Computed values

According to HSE06, distrontium stannate (P4₂/ncm, no. 138) has a net moment per formula unit of 0.00 μB.

At the r2SCAN level, Sc₆Zr₂WC₈ (R3̄, no. 148) shows a net moment per formula unit of 0.00 μB.

According to PBEsol, LiRuBi2O6 (R3) (remark: not the ground state) has a net moment per formula unit of 2.62 μB.

According to PBEsol, Hf₃Nb₂Al₃N (P6₃/mcm, no. 193) has a net moment per formula unit of 0.00 μB.